PuHo₃Cs₃S₈ in #166 by r2SCAN+rVV10 → volume 30.0 Å^3/atom
W₂Tl₃NaO₈ in #164 by r2SCAN shifted to the HSE06 gap → absorption threshold for vertical transitions at α = 1 μm⁻¹ 4.83 eV, calculated absorption onset energy minus bandgap 0.37 eV, absorption threshold for vertical transitions at α = 10 μm⁻¹ 4.99 eV, α_dir(589 nm) 0.00 per μm, ideal solar cell efficiency η (thickness L = 0.5 μm, direct absorption) 0.0 %
SrFI/PdSe₂ vdW heterojunction by r2SCAN+rVV10 with HSE06 band edges (remark: this method failed a lab check: barrier for holes) → valence-band edge of PdSe₂ above that of SrFI 1.28 eV
Zn₁₆PdY₂ in #160 by DFT (r2SCAN) → Fermi-level density of states 0.33 per eV per atom